Computed values

We ran DFT (r2SCAN) on CsCl-type MgTl and found that its states at Fermi level with spin-orbit coupling is 0.31 per eV per atom.
When Ca3Au2Si3 (space group Cmcm) is calculated with DFT (r2SCAN), the states at Fermi level with spin-orbit coupling is 0.34 per eV per atom.
We ran DFT (r2SCAN) on Y2AuS (space group Cmcm) and found that its states at Fermi level with spin-orbit coupling is 0.47 per eV per atom.
When CdInSbS (space group R3m) is calculated with r²SCAN+rVV10, the states at Fermi level with spin-orbit coupling is 0.00 per eV per atom.
We ran r²SCAN+rVV10 on ScHf3Se8 (space group C2/m) and found that its states at Fermi level with spin-orbit coupling is 0.25 per eV per atom.
We ran r²SCAN+U+rVV10 on Fr2FeCl6 (space group Fm-3m) and found that its states at Fermi level with spin-orbit coupling is 0.59 per eV per atom.
We ran r²SCAN+rVV10 on La4PTe2Se (space group P2/m) and found that its states at Fermi level with spin-orbit coupling is 0.45 per eV per atom.
We ran DFT (r2SCAN) on Eu2IrH6 (space group Fm-3m) and found that its states at Fermi level with spin-orbit coupling is 0.18 per eV per atom.
We ran DFT (r2SCAN) on YScAu6 (space group Pmm2) and found that its states at Fermi level with spin-orbit coupling is 0.38 per eV per atom.
We ran DFT (r2SCAN) on Tl2Pb7 (space group P-31m) and found that its states at Fermi level with spin-orbit coupling is 0.48 per eV per atom.
We ran DFT (r2SCAN) on AcOsSi2 (space group P21/m) and found that its states at Fermi level with spin-orbit coupling is 0.40 per eV per atom.
When Li5Pt2Si (space group P-4m2) is calculated with DFT (r2SCAN), the states at Fermi level with spin-orbit coupling is 0.26 per eV per atom and the cohesive energy with spin-orbit coupling is 3.44 eV/atom.
We ran DFT (r2SCAN) on Li4Y5Tl4 (space group I4/m) and found that its states at Fermi level with spin-orbit coupling is 0.36 per eV per atom.
We ran DFT (r2SCAN) on La2NiIrZn4 (space group Amm2) and found that its states at Fermi level with spin-orbit coupling is 0.47 per eV per atom and its cohesive energy with spin-orbit coupling is 3.54 eV/atom.
When TlCdCo2Br8 (space group P-1) is calculated with r²SCAN+U+rVV10, the states at Fermi level with spin-orbit coupling is 0.27 per eV per atom.
We ran DFT (r2SCAN) on CsRb3KHg (space group P21/m) and found that its states at Fermi level with spin-orbit coupling is 0.67 per eV per atom.